- Hf4SiC2 (Cmcm): r2SCAN+rVV10 total magnetic moment 0.00 μB/formula unit
- W8ZnSi (P4/nmm): r²SCAN total magnetic moment 0.00 μB/formula unit
- chalcopyrite CuAlS2 (I-42d): r²SCAN total magnetic moment 0.00 μB/formula unit
- C40 niobium digermanide: r²SCAN total magnetic moment 0.00 μB/formula unit
- NbMn6Al6Si8 (I4/mmm): r²SCAN total magnetic moment 0.00 μB/formula unit
- Nb2Co4Pt3 (P-3m1): r²SCAN (remark: another spin order may be lower) total magnetic moment 7.3 μB/formula unit
- BaTiWN4 (I-4): HSE06 total magnetic moment 0.00 μB/formula unit
- CsHg(PO4)Xe (C2): r2SCAN+rVV10 total magnetic moment 0.00 μB/formula unit
- La2PdPtBi2 (R3m): HSE06 total magnetic moment 0.00 μB/formula unit
- RbGeIBr2 (Pmc21): r2SCAN+rVV10 total magnetic moment 0.00 μB/formula unit
- VFeAs2 (Pmc2_1): PBEsol (remark: other calculations of this phase find no net moment) total magnetic moment 1.12 μB/formula unit
- Mg2LaNi9 (R-3m): PW91 (remark: doubtful) total magnetic moment 0.00 μB/formula unit